Computed values

1. Zn$_3$Pd$_5$Sr$_4$ (P-6m2), Au$_{Pd}$ defect (site 2 of 4), 1 in every 15 substituted: r²SCAN+rVV10 electronic DOS in a window of about ±0.4 eV centered on the Fermi energy 0.389 states/eV per atom